Calculated properties

## monoclinic CsAgTeS3 (space group No. 14), at 300 K
r2SCAN+rVV10 results
lattice thermal conductivity: 0.62 W/(m K)
isotopically pure lattice thermal conductivity: 0.63 W/(m K)
lattice thermal conductivity in 100 nm grains: 0.52 W/(m K)
lattice thermal diffusivity: 0.46 mm²/s
isochoric heat capacity: 1.35 MJ/(m³ K)
heat capacity weighted anharmonic linewidth percent of frequency: 4.9

## tetragonal Li4SrN2 (space group No. 141), mobile electrons
r2SCAN with spin–orbit coupling results
highest power factor over relaxation time (600 K): 12 ×10¹⁰ W/(m K² s)
highest power factor over relaxation time (900 K): 24 ×10¹⁰ W/(m K² s)

## rhombohedral Sr3Pb(CO3)4 (space group No. 155)
r2SCAN results
r2SCAN gap without the coupling: 4.67 eV

## tetragonal FeCoIr2 (space group No. 123), 193Ir nuclear gamma resonance (NGR) spectrum
r2SCAN results
isomer shift against Ir metal (Ir): 0.51 mm/s

## orthorhombic Nb4AlC2 (space group No. 63)
r2SCAN results
interband ε2 (0.5 eV): 56
interband ε2 (0.75 eV): 42
interband ε2 (1 eV): 34
interband ε2 (1.25 eV): 25
interband ε2 (1.5 eV): 25
interband ε2 (2 eV): 22

## La2FeTiAsN3 (space group P4/nmm)
r2SCAN results
density: 6.45 g/cm³
energy above competing phases: -39 meV/atom
cohesive energy: 5.80 eV/atom

## triclinic Na2Al2Se3S (space group No. 1)
HSE06 results
calculated band gap: 3.8 eV

## triclinic C17H10AgF5N4O2 (space group No. 2), sulfur replacing fluorine (S_F), site 2i at 0.39 0.67 0.2, in equilibrium with the phases into which the crystal would decompose
r2SCAN+rVV10 with HSE06 band edges results
formation energy with Fermi level in mid gap: 1.63 eV

## monoclinic Au3F8 (space group No. 14), (100)-oriented surface, top layer F, then F, F and Au
r2SCAN+rVV10 results
surface energy: 0.2 J/m2

## orthorhombic LaFeO3 (space group No. 74)
MACE-MPA-0 (machine-learned potential) results
energy relative to the P4/mbm structure: -34.16 meV/atom

## tetragonal CaCo2Si2N (space group No. 139)
PBEsol results
bulk modulus: 156 GPa

## tetragonal Cs2K2TeO5 (space group No. 136)
r2SCAN results
hole mass (along c): 23 m_e

## triclinic C14H9MnO7 (space group No. 2)
r2SCAN+rVV10 results
field gradient Vzz (Mn): 7.14 ×10²¹ V/m²
field gradient's asymmetry (Mn): 0.50
quadrupole coupling size (Mn): 57.0 MHz
highest NQR line (Mn): 16.4 MHz

## Sc3Ir2Ga3 (space group P31m), Lu substituting for Sc, 1 in 9
HSE06 results
density of states within about 0.4 eV of the Fermi level: 0.481 states/eV per atom

## Zn3BeS4 (space group R3m)
DD-RSH-CAM with spin-orbit coupling results
calculated excess of the least direct gap over the band gap by DD-RSH-CAM: 0.00 eV

## 9R-BaMnO3 (space group No. 166)
spin-polarised G0W0@HSE06 (with PBEsol+U's spin-orbit coupling added) results
splitting of the conduction edge between the spins by G0W0 from HSE06 with spin-orbit coupling: 0.00 eV
band gap by G0W0 from HSE06 with spin-orbit coupling: 4.18 eV
margin from the conduction edge up to the lowest empty d level by G0W0 from HSE06 with spin-orbit coupling: 0.00 eV

## monoclinic Na3NpTi2S6 (space group No. 12)
r2SCAN results
mean Bader charge (Na): 0.86 e
mean Bader charge (Np): 1.89 e
mean Bader charge (Ti): 1.70 e
mean Bader charge (S): -1.31 e

## hexagonal CaCo12O19 (space group No. 194)
r2SCAN+U results
field gradient Vzz (Ca): -3.73 ×10²¹ V/m²
field gradient's asymmetry (Ca): 0.00
quadrupole coupling size (Ca): 3.68 MHz
highest NQR line (Ca): 0.788 MHz

## amorphous Sb28Se58Te14
r2SCAN+rVV10 results
remark: a learned potential made the glass
density: 5.216 g/cm³
Young's modulus: 17.9 GPa
mean bond length: 2.644 Å
formation energy: -0.0971 eV/atom

## tetragonal Ti4TaGe3 (space group No. 140), (001)-oriented surface
r2SCAN results
surface energy: 1.9 J/m2

## Fe3PbSi2 (space group P-6m2)
MACE-MPA-0 (machine-learned potential) results
volume: 16 Å³/atom

## monoclinic Ca6SeS5 (space group No. 12)
r2SCAN results
mean on site force constant (Ca): 87 N/m
mean on site force constant (Se): 100 N/m
mean on site force constant (S): 90 N/m

## La2Al2Ge3 (space group R-3m), spin-orbit: if heavy
r2SCAN with the coupling to phonons results
Sommerfeld coefficient γ in r2SCAN, with any correction for spin-orbit coupling: 4.47 mJ/(mol K²)

## tetragonal RbAlF4 (space group No. 127)
r2SCAN results
formation energy: -3.7 eV/atom